According to AMSET without the carriers' screening of phonons (r²SCAN's bands fitted to HSE06's, with spin-orbit coupling), ZrSe2 (P-3m1) (temperature: 600, bands: hse06, carriers: electrons, doping: 19) has an AMSET-calculated electron mobility μ$_e$ at 600 K of 17 cm² V⁻¹ s⁻¹, a second-best-axis μ$_n$ at 600 K computed with AMSET of 22 cm² V⁻¹ s⁻¹, a polar optical phonon (POP) fraction of intrinsic electron scattering at 600 K of 96 %, an electron POP scattering rate at 600 K (undoped crystal) of 197.8 per ps, an AMSET carrier mobility at an n-type doping level of 10¹⁹ cm⁻³ and T = 600 K of 16 cm² V⁻¹ s⁻¹ and an electrical conductivity at an electron concentration of 10¹⁹ cm⁻³ and 600 K (AMSET) of 26 S/cm.